Simulation summary

DFT (r2SCAN) gives Ti3CrRh2 (P4/mmm) a mean interband ε2 from 800 to 2500 nm of 41.

r2SCAN+rVV10 gives SrMg$_2$Sb$_2$(0001) covered by MgO$_2$H$_2$(0001) a work of separation of 0.565 J/m², a shortest distance across of 2.15 Å and an interface dipole of -3.03 eV.

r2SCAN+rVV10 gives a-Ti–Al–O (18.5 at.% Ti, 17.8 at.% Al and 63.7 at.% O) (remark: a learned potential made the glass) a harmonic heat capacity (500 K) of 0.895 J/(g K) and a harmonic heat capacity (600 K) of 0.936 J/(g K).

DFT (r2SCAN) gives Gd5 Ir2 (C2/c) a states at the Fermi level of 0.74 per eV per atom.

r2SCAN with HSE06 band edges gives the lead vacancy (V$_{\mathrm{Pb}}$) in B10 O21 Pb6 (P-1) (Wyckoff site 2i, x = 0.34, y = 0.14, z = 0.7) (remark: further charges may be stable) a transition level above valence band (-1/-2) of 1.37 eV and a transition level below conduction band (-1/-2) of 2.99 eV.

BEEF-vdW gives Se1 Te7 V9 (P1) (remark: doubtful: it includes the strain energy of another functional's geometry) an energy of mixing from V9Se8 and V9Te8 in the P1 structure of 3.900 meV/atom.

r2SCAN+rVV10 predicts that As1 Au1 Se1 (Pca2$_1$) (for T = 600 K) has a frequency below which heat is carried (50%) of 35 cm-1 and a frequency below which heat is carried (90%) of 79 cm-1.

r2SCAN+U+rVV10 gives the (010) facet of NH$_4$CoPO$_4$·H$_2$O (Pmn2$_1$) (top layer 2 H, then N, 2 H and O) a cleavage energy of 56.3 meV/Å² and a tensile surface stress averaged over directions of 0.2 N/m.

PET-OMat-S (machine-learned potential) gives Cu1 Rh3 Ti2 (P-3m1) a shear modulus (Hill average) of 47.51 GPa, a Young's modulus (Hill average) of 131.3 GPa, an elastic constant C11 of 282.4 GPa, an elastic constant C12 of 155.5 GPa, an elastic constant C13 of 123.2 GPa and an elastic constant C33 of 295.9 GPa.

r2SCAN+rVV10 predicts that Cs2PaUSe6 (Fm-3m) has a field gradient Vzz (Cs) of 0.00 ×10²¹ V/m², a field gradient Vzz (Se) of -0.60 ×10²¹ V/m² and a field gradient's asymmetry (Se) of 0.01.

optB88-vdW predicts that Cd5 S1 Se4 (R3m) has a volume of 28.8 Å³/atom.

DFT (r2SCAN) predicts that trigonal NaLiSO$_4$ has a largest longitudinal e of 0.11 C/m², a largest longitudinal d of 2.1 pC/N, a largest shear d of 4.3 pC/N, a size of hydrostatic d of 1.1 pC/N, a largest longitudinal g of 40.3 mV m/N and a largest thickness coupling k2 of 0.2 %.